DFT results

Al1 I2 Pb2 Pd3 (Imm2, No. 44) by DFT-LDA => unit cell volume (Z = 2) 394.3 Å³
Ag1 B2 Li1 Si2 (P-3m1, No. 164) by PET-OMAD-S (machine-learned potential) => unit cell volume (Z = 1) 78.97 Å³, volume per atom 13.16 Å³
Ag2 B1 Pd6 (Fm-3m, No. 225) by PET-OMat-S (machine-learned potential) => unit cell volume (Z = 4) 542.1 Å³, volume per atom 15.06 Å³
Br5 In2 K3 (I4/mmm, No. 139) by r²SCAN => unit cell volume 723.4 Å³, number of atoms in the cell 20, volume per atom 36.17 Å³
Mn3 Pd1 Sn4 Y2 (P-4m2, No. 115) by GGA-PBEsol => unit cell volume 209.5 Å³, number of formula units Z 1
Be1 Ge2 N4 Zn1 (Pmn21, No. 31) by r²SCAN => unit cell volume 162.9 Å³, number of formula units Z 2
Al1 B1 Cu2 Se4 (I-4, No. 82) by AM05 => unit cell volume (16 atoms) 313.7 Å³
half-Heusler YNiSb by MS2 => unit cell volume (12 atoms) 247.8 Å³
VMnIn2 (F-43m) by DFT-LDA (remark: doubtful) => unit cell volume (16 atoms) 258.2 Å³
θ-Al2Cu by PET-OMat-S (machine-learned potential) => unit cell volume (12 atoms) 178.5 Å³, volume per atom 14.87 Å³
Sr2WReO6 (Fm-3m) by GGA-PBEsol => unit cell volume (Z = 4) 493.5 Å³
Ba2 Hf3 O12 Sn2 Zr1 (Cm, No. 8) by MACE-MPA-0+D3(BJ) (machine-learned potential) => unit cell volume (40 atoms) 588.7 Å³
HfTi3O8 (Immm) by PET-OMat-S (machine-learned potential) => unit cell volume 268.7 Å³, number of formula units Z 2
Co1 Hf2 P1 (P21/m, No. 11) by r²SCAN => unit cell volume 128.2 Å³, number of formula units Z 2
K4NaCl5 (R-3m) by PET-OMAD-S (machine-learned potential) => unit cell volume (hexagonal axes) 858.3 Å³, number of formula units Z 3
Re8Te8Se8AtCl31 (P1) by HSE06+D3 => unit cell volume 1503 Å³, number of formula units Z 1